First-principles data

crystal & space group & functional & result \\
\hline
Fe$_2$Si & P$\bar{3}$m1, no. 164 & r2SCAN & unit cell volume (Z = 2) 66.42 Å³; volume per atom 11.07 Å³ \\
CoAg$_2$SiO$_4$ & Pc, no. 7 & PBE+U & unit cell volume 215.8 Å³; number of atoms in the cell 16 \\
GaCrSe3 & P21/m & r2SCAN+rVV10 & unit cell volume 234.5 Å³; number of atoms in the cell 10 \\
SnInAg & P4$_2$/mmc, no. 131 & LDA & unit cell volume 140.7 Å³; number of formula units Z 2; volume per atom 23.45 Å³ \\
MgSiBi$_2$ & P4/mmm, no. 123 & PBEsol & unit cell volume (4 atoms) 98.11 Å³; volume per atom 24.53 Å³ \\
Al$_4$Ni$_3$ & C2/m, no. 12 & PBEsol & unit cell volume (Z = 2) 196.2 Å³ \\
Al$_5$Rh$_4$Ru & P4/m, no. 83 & PBEsol & unit cell volume (10 atoms) 131.0 Å³ \\
Ti$_5$HfC$_2$N$_2$ & C2, no. 5 & r2SCAN & unit cell volume 240.7 Å³; number of formula units Z 2 \\
PSBr & P21/c & r2SCAN+rVV10 & unit cell volume 313.3 Å³; number of formula units Z 4 \\
SnCd$_3$P$_2$S$_2$ & P$\bar{4}$m2, no. 115 & r2SCAN+rVV10 & unit cell volume 804.2 Å³; number of formula units Z 4 \\
Sr$_3$Te$_2$Br$_2$ & R$\bar{3}$m, no. 166 & r2SCAN+rVV10 & unit cell volume (hexagonal axes) 774.1 Å³; number of atoms in the cell 21 \\
GaGeSbTe$_4$ & I$\bar{4}$m2, no. 119 & MACE-MPA-0 (machine-learned potential) & unit cell volume 417.2 Å³; number of atoms in the cell 14 \\
Pb$_2$Tl$_2$Na$_3$F$_9$ & C2/m, no. 12 & r2SCAN & unit cell volume 545.3 Å³; number of formula units Z 2 \\
ErRbS$_2$ & R$\bar{3}$m, no. 166 & r2SCAN+rVV10 & unit cell volume (hexagonal axes) 315.7 Å³; number of atoms in the cell 12 \\
Hf2MoC2N & Imm2 & r2SCAN & unit cell volume (12 atoms) 138.7 Å³; volume per atom 11.56 Å³ \\
NbMnSe$_4$ & P$\bar{6}$m2, no. 187 & rev-vdW-DF2 & unit cell volume 124.7 Å³; number of atoms in the cell 6 \\
ZrHfBa$_2$O$_6$ & P4/mmm, no. 123 & AM05 & unit cell volume 145.7 Å³; number of atoms in the cell 10; volume per atom 14.57 Å³ \\
Ba5Tl5Pb & P-6m2 & r2SCAN & unit cell volume 415.5 Å³; number of atoms in the cell 11 \\
Ru$_2$SnFe$_2$Mg$_2$O$_{12}$ & C2/m, no. 12 & r2SCAN & unit cell volume (38 atoms) 410.0 Å³ \\
K3CaNp2O9 & P3m1 & r2SCAN+U & unit cell volume (Z = 1) 234.0 Å³; volume per atom 15.60 Å³ \\
MgY$_2$Se$_4$ spinel & - & PBE & unit cell volume 1594 Å³; number of formula units Z 8; volume per atom 28.47 Å³ \\
In$_4$IrBa & Pmma, no. 51 & HISS & unit cell volume 301.8 Å³; number of atoms in the cell 12 \\
GaTa$_2$C MAX phase & P6$_3$/mmc, no. 194 & MACE-MPA-0 (machine-learned potential) & unit cell volume 115.6 Å³; number of formula units Z 2 \\
PtTa2Se6 & C2/m & rVV10 & unit cell volume (18 atoms) 415.0 Å³ \\
BeRuMo & Ima2, no. 46 & r2SCAN+rVV10 & unit cell volume 144.7 Å³; number of atoms in the cell 12 \\
VCu$_4$SCl$_6$ & F$\bar{4}$3m, no. 216 & r2SCAN+U & unit cell volume (Z = 4) 1111 Å³ \\
rock salt ZnS & Fm$\bar{3}$m, no. 225 & PBEsol & unit cell volume (8 atoms) 126.1 Å³ \\
RuNb$_2$ & P4/mmm, no. 123 & r2SCAN & unit cell volume (6 atoms) 99.01 Å³ \\
CaB$_2$C$_2$ & P4/mbm, no. 127 & r2SCAN & unit cell volume 106.6 Å³; number of formula units Z 2 \\
Al$_4$InN$_2$P$_3$ & R3m, no. 160 & SevenNet-0+D3(BJ) (machine-learned potential) & unit cell volume (hexagonal axes, 30 atoms) 508.5 Å³ \\
Er3Gd2Si3C & P63/mcm & PBE+U & unit cell volume (Z = 2) 397.4 Å³; volume per atom 22.08 Å³ \\
Hf$_2$SiGeTe$_8$ & Pmmm, no. 47 & PBEsol & unit cell volume (12 atoms) 361.6 Å³ \\